Computed values

1. YGeBO5 in C2/c: r2SCAN cell volume 310.4 Å³, number of atoms in the cell 32
2. Rb5CuAs2 in R-3m: HSE06 conventional cell volume (hexagonal axes) 848.4 Å³, number of formula units Z 3
3. Nb3CN2 in C2/m: PET-MAD-S 1.6 (machine-learned potential) cell volume 264.0 Å³, number of atoms in the cell 24
4. Mo4C3 in R-3m: PBEsol unit cell volume (hexagonal axes, 21 atoms) 235.1 Å³
5. LaYTi2S6 in Fm-3m: SevenNet-0 (machine-learned potential) unit-cell volume (40 atoms) 779.1 Å³, volume per atom 19.48 Å³
6. MoSi15C16 in I-43m: r2SCAN unit-cell volume (64 atoms) 676.5 Å³
7. LiPdH2 in P6_3/mmc: r2SCAN unit cell volume 72.48 Å³, number of atoms in the cell 8, volume per atom 9.060 Å³
8. Ni3Sb in I4/mmm: PBEsol unit cell volume 99.40 Å³, number of formula units Z 2
9. InSe in R3m: PET-OMat-S+D3(BJ) (machine-learned potential) cell volume V (hexagonal axes, 12 atoms) 351.7 Å³
10. NiPtSi2 in Pmc2_1: vdW-DF-C09 volume of the unit cell 108.6 Å³, number of formula units Z 2
11. Ba2HgNpS6 in P21/c: r2SCAN+rVV10 cell volume 533.2 Å³, number of formula units Z 2
12. dimorphite (As4S3) in Pnma: rev-vdW-DF2 volume of the unit cell 718.8 Å³, number of atoms in the cell 28
13. L10 FePt in P4/mmm: MACE-MPA-0 (machine-learned potential) conventional cell volume (2 atoms) 28.16 Å³, volume per atom 14.08 Å³
14. SrSnSSe in P4/mmm: WC cell volume V (Z = 1) 107.0 Å³, volume per atom 26.74 Å³
15. ZrTiNi2Ge2 in R3m: HSE06 unit cell volume (hexagonal axes) 282.0 Å³, number of formula units Z 3, volume per atom 15.66 Å³
16. Cs2CeHgCl6 in Pmmn: r2SCAN+rVV10 unit cell volume 770.8 Å³, number of formula units Z 2
17. Y2Hf2N3 in C2/m: PBEsol volume of the unit cell 207.2 Å³, number of formula units Z 2, volume per atom 14.80 Å³
18. TiZrO4 in I-4m2: r2SCAN unit-cell volume 154.3 Å³, number of atoms in the cell 12
19. ScInSi2O7 in C2/c: PBEsol unit cell volume (44 atoms) 519.7 Å³
20. Sc2Mn3Fe in P6_3/mmc: HSE06 (remark: doubtful) unit cell volume (Z = 2) 227.1 Å³
21. trirutile Al2TeO6: r2SCAN+rVV10 cell volume 172.1 Å³, number of atoms in the cell 18
22. CdP2 in Pna2_1: HSE06 unit cell volume 281.1 Å³, number of atoms in the cell 12, volume per atom 23.43 Å³
23. C3H2F6O4S2 in P2_1: HSE06+D3 unit-cell volume 432.8 Å³, number of formula units Z 2, volume per atom 12.73 Å³
24. BaScPt2 in P21/m: r2SCAN unit cell volume 189.4 Å³, number of atoms in the cell 8